First-principles data

OF (oxygen monofluoride) [C2]
functional: hybrid DFT (HSE06)
theoretical minimum direct band gap: 5.32 eV

CsDyS2 [P63/mmc]
functional: r²SCAN+rVV10
theoretical density: 5.25 g/cm^3
energy relative to competing phases: -153 meV/atom